In3Al5As3Sb5 in R3m / r2SCAN0+SOC / cell volume (hexagonal axes) 1366 Å³ / number of formula units Z 3
Cu2PI in R-3m / PET-OMat-S (machine-learned potential) / unit-cell volume (hexagonal axes) 219.5 Å³ / number of formula units Z 3